When monoclinic F$_6$Tl$_3$Y [P2$_1$/c] is calculated with r2SCAN, with faces that a learned potential relaxed and DFT didn't, the formation energy of a 5 nm nanoparticle from MLIP-relaxed slabs (no DFT relaxation) is -2.847 eV/atom.
When NdMnO4 [I41/amd] is calculated with r2SCAN+U, with faces that a learned potential relaxed and DFT didn't, the formation energy of a 5 nm nanoparticle from MLIP-relaxed slabs (no DFT relaxation) is -2.385 eV/atom.